TiSn2Se6 (space group C2/m) by HSE06+D3(BJ) (remark: doubtful: it includes the strain energy of another functional's geometry) -> ΔE_f -0.66 eV/atom
AlB2-type TbB₂ by RPBE -> ΔE_f -0.51 eV/atom
Zr₃Ir₄ (space group R3̄) by r2SCAN -> ΔE_f -0.85 eV/atom
CsAlSi (space group P6̄m2) by HSE06 (remark: doubtful: it includes the strain energy of another functional's geometry) -> ΔE_f -0.01 eV/atom
IrSi3 (space group P63mc) by BLYP -> ΔE_f 0.25 eV/atom
ScTaN₂ (space group P6₃/mmc) by r2SCAN -> ΔE_f -1.87 eV/atom
Ti₅Ga₁₁ (space group P4mm) by PBEsol -> ΔE_f -0.46 eV/atom
GePo₂O₆ (space group P2₁/c) by r2SCAN -> ΔE_f -1.27 eV/atom
TaVWSi₆ (space group Fmm2) by rMS-RPBEl (remark: doubtful: it includes the strain energy of another functional's geometry) -> ΔE_f -0.36 eV/atom
Fe2RuPdP4 (space group P63/mmc) by r2SCAN+rVV10 -> ΔE_f -0.16 eV/atom
CaTiN₂ (space group I4̄2d) by LDA -> ΔE_f -1.66 eV/atom
Al₂Si₂O₇ (space group C2/c) by r2SCAN -> ΔE_f -3.15 eV/atom; vs observed: Al2Si2O7 (metakaolinite): formation enthalpy -3341 kJ/mol, or -3.1481 eV/atom (298 K)